Li on Mg's site in Mg2Cd3Se5 (space group I-4m2) was studied in r2SCAN+rVV10 with HSE06 band edges (remark: further charges may be stable), where its zero-phonon transition energy for electron capture by the q = 0 defect equals 1.85 eV, its Franck–Condon shift for electron capture at charge 0 equals 0.57 eV, its mean phonon energy ħω for electron capture at q = 0 equals 23 meV, its lower limit on the Huang–Rhys factor for electron capture by a center of charge 0 equals 24.5, its classical electron capture barrier ΔE_b (initial charge 0) equals 0.73 eV and its vertical emission energy for radiative electron capture by the 0 state equals 1.29 eV.

S on F's site in YSnF7 (space group P21/c) (site 4e at 0.02 0.74 0.95) was studied in r2SCAN with HSE06 band edges (remark: further charges may be stable), where its zero-phonon energy for hole capture at a centre of charge -1 equals 4.96 eV, its lattice relaxation energy for hole capture by the -1 charge state equals 1.48 eV, its average vibrational quantum for hole capture by a center of charge -1 equals 42 meV, its Huang–Rhys factor (lower bound) for hole capture in the -1 charge state equals 35.1 and its E_em (radiative h⁺ capture, initial charge -1) equals 3.48 eV.

Within r2SCAN with HSE06 band edges, a native O interstitial (O_i) in orthorhombic Zr2WO4(PO4)2 is found to have a zero-phonon energy for hole capture at a centre of charge -1 of 2.66 eV and a classical energy barrier for hole capture by multiphonon emission at charge -1 of 0.04 eV.

A Ta substitutional on W (Ta_W) in BaWO4-II (at (0.01, 0.16, 0.42) on a 4e lattice site) was studied in r2SCAN with HSE06 band edges (remark: further charges may be stable), where its zero-phonon transition energy for electron capture by the q = 0 defect equals 3.89 eV, its Franck–Condon shift for electron capture at charge 0 equals 1.35 eV, its mean phonon energy ħω for electron capture at q = 0 equals 48 meV, its lower limit on the Huang–Rhys factor for electron capture by a center of charge 0 equals 28.2, its classical electron capture barrier ΔE_b (initial charge 0) equals 1.19 eV and its vertical emission energy for radiative electron capture by the 0 state equals 2.54 eV.

A Si vacancy defect (v_Si) in MgGa2SiAs4 (space group I-42m, No. 121) was studied in r2SCAN with HSE06 band edges (remark: further charges may be stable), where its zero-phonon transition energy for electron capture by the q = +2 defect equals 0.90 eV, its Franck–Condon shift for electron capture at charge +2 equals 0.37 eV, its mean phonon energy ħω for electron capture at q = +2 equals 14 meV, its lower limit on the Huang–Rhys factor for electron capture by a center of charge +2 equals 27.6, its classical electron capture barrier ΔE_b (initial charge +2) equals 0.18 eV and its vertical emission energy for radiative electron capture by the +2 state equals 0.52 eV.

A Ti substitutional on Ta (Ti_Ta) in beta-Li3TaO4 was studied in r2SCAN with HSE06 band edges (remark: further charges may be stable), where its zero-phonon transition energy for electron capture by the q = 0 defect equals 4.79 eV, its Franck–Condon shift for electron capture at charge 0 equals 1.60 eV, its mean phonon energy ħω for electron capture at q = 0 equals 65 meV, its lower limit on the Huang–Rhys factor for electron capture by a center of charge 0 equals 24.5, its classical electron capture barrier ΔE_b (initial charge 0) equals 1.60 eV and its vertical emission energy for radiative electron capture by the 0 state equals 3.20 eV.

Within r2SCAN with HSE06 band edges, F vacancy in AgMgGaF6 (space group P-31c) is found to have a zero-phonon energy for hole capture at a centre of charge -1 of 2.70 eV, a lattice relaxation energy for hole capture by the -1 charge state of 1.28 eV, a classical energy barrier for hole capture by multiphonon emission at charge -1 of 0.39 eV and an E_em (radiative h⁺ capture, initial charge -1) of 1.41 eV.

Within r2SCAN with HSE06 band edges, a Si substitutional on As (Si_As) in SrZn2(AsO4)2 (space group P2_1/c, No. 14) (at (0.06, 0.08, 0.75) on a 4e lattice site) (remark: further charges may be stable) is found to have a zero-phonon transition energy for electron capture by the q = 0 defect of 3.04 eV, a Franck–Condon shift for electron capture at charge 0 of 1.29 eV, a mean phonon energy ħω for electron capture at q = 0 of 61 meV, a lower limit on the Huang–Rhys factor for electron capture by a center of charge 0 of 21.1, a classical electron capture barrier ΔE_b (initial charge 0) of 0.59 eV and a vertical emission energy for radiative electron capture by the 0 state of 1.74 eV.

Within r2SCAN with HSE06 band edges, N on O's site in KMgP3O9 (space group P-6c2) (site 6k at 0.43 0.28 0.25) (remark: further charges may be stable) is found to have a zero-phonon transition energy for electron capture by the q = 0 defect of 4.50 eV, a Franck–Condon shift for electron capture at charge 0 of 1.19 eV, a mean phonon energy ħω for electron capture at q = 0 of 97 meV, a lower limit on the Huang–Rhys factor for electron capture by a center of charge 0 of 12.2, a classical electron capture barrier ΔE_b (initial charge 0) of 2.32 eV and a vertical emission energy for radiative electron capture by the 0 state of 3.32 eV.

Within r2SCAN with HSE06 band edges, a Cl substitutional on O (Cl_O) in K3(CO3)F (space group R-3c, No. 167) is found to have a zero-phonon transition energy for electron capture by the q = +1 defect of 3.18 eV and a classical electron capture barrier ΔE_b (initial charge +1) of 0.01 eV.

Interstitial Cu in Cu2SiTe3 (space group Cc) was studied in r2SCAN+rVV10 with HSE06 band edges (remark: further charges may be stable), where its zero-phonon energy for hole capture at a centre of charge -1 equals 0.72 eV, its lattice relaxation energy for hole capture by the -1 charge state equals 0.20 eV and its E_em (radiative h⁺ capture, initial charge -1) equals 0.52 eV.

A Nd substitutional on Na (Nd_Na) in ordered K1.25Na0.75MoO4 (space group P1, No. 1) (site 1a: 0.72 0.38 0.59) was studied in r2SCAN with HSE06 band edges (remark: further charges may be stable), where its zero-phonon energy for hole capture at a centre of charge +1 equals 4.52 eV, its lattice relaxation energy for hole capture by the +1 charge state equals 0.43 eV, its average vibrational quantum for hole capture by a center of charge +1 equals 83 meV, its Huang–Rhys factor (lower bound) for hole capture in the +1 charge state equals 5.1, its classical energy barrier for hole capture by multiphonon emission at charge +1 equals 9.84 eV and its E_em (radiative h⁺ capture, initial charge +1) equals 4.09 eV.